Simulation summary

Calculations on electrons in TeO3 in Pnma with HSE06 with spin–orbit coupling yield a Seebeck coefficient (1e+18 cm⁻³ doping, 600 K) of -519 uV/K, a Seebeck coefficient (1e+19 cm⁻³ doping, 600 K) of -323 uV/K and a Seebeck coefficient (1e+20 cm⁻³ doping, 600 K) of -145 uV/K.
Calculations on CB electrons in InSiP₃ in #62 with r2SCAN with spin–orbit coupling (remark: The undoped crystal's own electrons and holes change the coefficient by 10 μV/K or more up to 10¹⁸ per cm³ at 300 K, up to 10¹⁹ at 600 K and up to 10²⁰ at 900 K, and the second set's often at heavier doping and lower temperature too. Those values hang on the gap, and on giving electrons and holes the same relaxation time. r2SCAN usually makes a gap too narrow. HSE06 gives these bands a gap of 0.50 eV) yield a Seebeck coefficient (1e+18 cm⁻³ doping, 600 K) of -60 uV/K, a Seebeck coefficient (1e+19 cm⁻³ doping, 600 K) of -175 uV/K, a Seebeck coefficient (1e+20 cm⁻³ doping, 600 K) of -198 uV/K and a Seebeck coefficient (1e+21 cm⁻³ doping, 600 K) of -77 uV/K.
Calculations on hole carriers in SrYAgSe₂S in #63 with r2SCAN with spin–orbit coupling yield a Seebeck coefficient (1e+18 cm⁻³ doping, 600 K) of 604 uV/K, a Seebeck coefficient (1e+19 cm⁻³ doping, 600 K) of 407 uV/K, a Seebeck coefficient (1e+20 cm⁻³ doping, 600 K) of 225 uV/K and a Seebeck coefficient (1e+21 cm⁻³ doping, 600 K) of 97 uV/K.
Calculations on CB electrons in tungstic oxide in #204 with r2SCAN with spin–orbit coupling (remark: The undoped crystal's own electrons and holes change the coefficient by 10 μV/K or more up to 10¹⁸ per cm³ at 900 K, and the second set's often at heavier doping and lower temperature too. Those values hang on the gap, and on giving electrons and holes the same relaxation time. r2SCAN usually makes a gap too narrow. HSE06 gives these bands a gap of 1.89 eV) yield a Seebeck coefficient (1e+18 cm⁻³ doping, 600 K) of -571 uV/K, a Seebeck coefficient (1e+19 cm⁻³ doping, 600 K) of -377 uV/K, a Seebeck coefficient (1e+20 cm⁻³ doping, 600 K) of -212 uV/K and a Seebeck coefficient (1e+21 cm⁻³ doping, 600 K) of -81 uV/K.
With HSE06 with spin–orbit coupling, we obtain for CB electrons in LiGe₂N₃ in #36 a Seebeck coefficient (1e+18 cm⁻³ doping, 600 K) of -436 uV/K, a Seebeck coefficient (1e+19 cm⁻³ doping, 600 K) of -243 uV/K and a Seebeck coefficient (1e+20 cm⁻³ doping, 600 K) of -87 uV/K.
With r2SCAN with spin–orbit coupling, we obtain for CB electrons in Mg₂TaN₃ in #12 a Seebeck coefficient (1e+18 cm⁻³ doping, 600 K) of -509 uV/K, a Seebeck coefficient (1e+19 cm⁻³ doping, 600 K) of -315 uV/K, a Seebeck coefficient (1e+20 cm⁻³ doping, 600 K) of -153 uV/K and a Seebeck coefficient (1e+21 cm⁻³ doping, 600 K) of -79 uV/K.
With HSE06 with spin–orbit coupling, we obtain for CB electrons in AgAlTeS in #24 a Seebeck coefficient (1e+18 cm⁻³ doping, 600 K) of -394 uV/K, a Seebeck coefficient (1e+19 cm⁻³ doping, 600 K) of -206 uV/K and a Seebeck coefficient (1e+20 cm⁻³ doping, 600 K) of -69 uV/K.
Calculations on electrons in BaPdAs2 in Cmcm with HSE06 with spin–orbit coupling yield a Seebeck coefficient (1e+18 cm⁻³ doping, 600 K) of 2 uV/K, a Seebeck coefficient (1e+19 cm⁻³ doping, 600 K) of 2 uV/K, a Seebeck coefficient (1e+20 cm⁻³ doping, 600 K) of 2 uV/K and a Seebeck coefficient (1e+21 cm⁻³ doping, 600 K) of 0 uV/K.